* Al8Fe4Y in I4/mmm: PBE total spin moment 5.36 μB per formula unit
* Ti6In2N in P4/mmm: r2SCAN (remark: the magnetic order is undecided) net magnetic moment 4.77 μB per formula unit
* B2O3 in I-42d: r2SCAN net magnetic moment 0.00 μB per formula unit
* Ga2Se3 in P61: r2SCAN total magnetic moment per formula unit 0.00 μB
* CeCs3F6 in Fm-3m: r²SCAN+U (remark: the magnetic order is undecided) magnetic moment 1.0 μB per formula unit
* Sn2Fe3Mn3 in P4mm: LAK (remark: another spin order may be lower) magnetic moment 19.65 μB/formula unit
* Np2Se5 in P42/nmc: r2SCAN net magnetic moment 6.97 μB/formula unit
* KSrCl3 in R-3: r²SCAN+rVV10 magnetic moment 0.00 μB per formula unit
* InTlO2Cl2 in P2/c: r²SCAN+rVV10 total magnetic moment per formula unit 0.00 μB
* Sc2LaCu in P4mm: LDA net magnetic moment 0.00 μB per formula unit
* TiTcO4 in Cmmm: r2SCAN total magnetic moment 0.00 μB/formula unit
* CdCl2-type CoCl2 in R-3m: SCAN+rVV10 (remark: other calculations of this phase find no net moment) net moment per formula unit 3.0 μB